Calculated properties

tetragonal Sn4IrNi3Sc2 (P-4m2, tetragonal) by DFT (r2SCAN) → saturation magnetisation μ_0M_s 0.035 T, spin polarization ratio at the Fermi level 10 %
monoclinic PuNp2Rb3Se6 (C2/m, monoclinic) by r²SCAN+rVV10 → saturation magnetisation μ_0M_s 0.40 T
monoclinic ScAgRbCl6 (C2, monoclinic) by r²SCAN+rVV10 → saturation magnetisation μ_0M_s 0.044 T
cubic AgPd6Ba12 (Im-3, cubic) by DFT (r2SCAN) → saturation magnetisation μ_0M_s 0.041 T, spin polarization ratio at the Fermi level 4 %
hexagonal Zn3RuY10 (P63/mmc, hexagonal) by DFT (r2SCAN) → saturation magnetisation μ_0M_s 0.035 T, spin polarization ratio at the Fermi level 3 %
K5Ce2(SO4)6·H2O (Cc) by r²SCAN+U → saturation magnetisation μ_0M_s 0.021 T, spin polarization ratio at the Fermi level 100 %
triclinic Pa3RbCs2S8 (P1, triclinic) by r²SCAN+rVV10 → saturation magnetisation μ_0M_s 0.048 T, spin polarization ratio at the Fermi level 100 %
tetragonal RhRb4AsCl12 (P4/mmm, tetragonal) by r²SCAN+rVV10 → saturation magnetisation μ_0M_s 0.006 T, spin polarization ratio at the Fermi level -47 %
rhombohedral PdCu2AgCl6 (R-3, rhombohedral) by r²SCAN+rVV10 → saturation magnetisation μ_0M_s 0.056 T, spin polarization ratio at the Fermi level 100 %
monoclinic CoLaCsCl6 (C2, monoclinic) by r²SCAN+U+rVV10 → saturation magnetisation μ_0M_s 0.11 T
monoclinic HfNi2Te3 (P21/m, monoclinic) by r²SCAN+rVV10 → saturation magnetisation μ_0M_s 0.065 T, spin polarization ratio at the Fermi level -45 %
orthorhombic CaSr5 (Pmmn, orthorhombic) by DFT (r2SCAN) → saturation magnetisation μ_0M_s 0.037 T, spin polarization ratio at the Fermi level -16 %